compound	space group	system	method	remark	result
trigonal Ag2SrBaAs2	P-3m1	-	HSE06 + spin-orbit coupling	-	undoped carriers of each sign (300 K) 5e+13 per cm³; undoped carriers of each sign (600 K) 7e+16 per cm³; undoped carriers of each sign (900 K) 1.2e+18 per cm³
amorphous Si71Li29 oxide	-	-	r2SCAN+rVV10	a learned potential made the glass; this method failed its lab check; its conductivities tend to be low	Allen-Feldman thermal conductivity (600 K) 1.22 W/(m K)
orthorhombic CaMnO4B	Pnma	-	r2SCAN+U	-	nearest neighbours (B–O) 1.38 Å; nearest neighbours (Mn–O) 1.87 Å; nearest neighbours (Ca–O) 2.33 Å
SnSb3Te6	Cm	-	r2SCAN+rVV10	-	exfoliation energy 21.5 meV/Å²; exfoliation energy 67 meV/atom; layer states at Fermi level 0.33 per eV per atom; layer step in vacuum level 0.02 eV; layer thickness between outermost nuclei 7.43 Å
cubic Mo15Nb	Pm-3m	neutral V_Mo (site 2 of 4), 32-atom supercell, Mo-rich conditions	r2SCAN+D3(BJ)-ATM	-	formation energy 3.41 eV
orthorhombic MoUB4	Cmmm	-	r2SCAN	-	elastic constant (C44) 228 GPa; elastic constant (C55) 218 GPa; elastic constant (C66) 217 GPa
tetragonal AuAgF4	I4/mcm	positive charge carriers (holes)	r2SCAN + spin-orbit coupling	The undoped crystal's own electrons and holes change the coefficient by 10 μV/K or more up to 10¹⁹ per cm³ at 900 K, and the second set's often at heavier doping and lower temperature too. Those values hang on the gap, and on giving electrons and holes the same relaxation time. r2SCAN usually makes a gap too narrow. HSE06 gives these bands a gap of 2.66 eV; The holes are so heavy that they may hop rather than move in bands, which the calculation assumes	highest power factor over relaxation time (300 K) 12 ×10¹⁰ W/(m K² s); highest power factor over relaxation time (600 K) 14 ×10¹⁰ W/(m K² s); highest power factor over relaxation time (900 K) 14 ×10¹⁰ W/(m K² s)
trigonal Cu2KRb3F9	P-3m1	-	r2SCAN	-	volume 15.5 Å³ per atom